tantalum borate (#141), temperature: 300, mass of: Ta, mass: 92.9 by Boltzmann equation in PET-MAD, on a structure that the potential relaxed and DFT didn't, with Ta's mass set to 92.9 => average κ_L at 300 K (MLIP, BTE, one element's mass modified) 41.99 W/mK, lattice thermal conductivity along the most conductive direction at 300 K from the Boltzmann transport equation (machine-learned potential, atomic mass of one element changed) 50.52 W/mK, lowest directional κ_L at 300 K from the phonon Boltzmann transport equation using a machine-learning interatomic potential, with one element's mass modified 37.72 W/mK, MLIP-BTE phonon thermal conductivity anisotropy factor (highest/lowest direction) at 300 K with one element's atomic mass modified 1.34, directionally averaged lattice thermal conductivity of the isotopically pure crystal at 300 K from the Boltzmann transport equation using a machine-learned interatomic potential, with a modified mass for one element 42.20 W/mK, average phonon linewidth-to-frequency ratio at 300 K from the Boltzmann transport equation using a machine-learned potential with the mass of one element altered 0.66 %
MgSc2O4 (#12), temperature: 300, mass of: Mg, mass: 50.9 by Boltzmann equation in PET-MAD, on a structure that the potential relaxed and DFT didn't, with Mg's mass set to 50.9 => average κ_L at 300 K (MLIP, BTE, one element's mass modified) 10.89 W/mK, lattice thermal conductivity along the most conductive direction at 300 K from the Boltzmann transport equation (machine-learned potential, atomic mass of one element changed) 12.64 W/mK, lowest directional κ_L at 300 K from the phonon Boltzmann transport equation using a machine-learning interatomic potential, with one element's mass modified 8.07 W/mK, MLIP-BTE phonon thermal conductivity anisotropy factor (highest/lowest direction) at 300 K with one element's atomic mass modified 1.57, directionally averaged lattice thermal conductivity of the isotopically pure crystal at 300 K from the Boltzmann transport equation using a machine-learned interatomic potential, with a modified mass for one element 11.01 W/mK, average phonon linewidth-to-frequency ratio at 300 K from the Boltzmann transport equation using a machine-learned potential with the mass of one element altered 1.87 %